First-principles data

* tetragonal HgZn4SSe4 (space group I-4m2, No. 119): Stillinger-Weber (force field) cell volume 464.4 Å³, number of formula units Z 2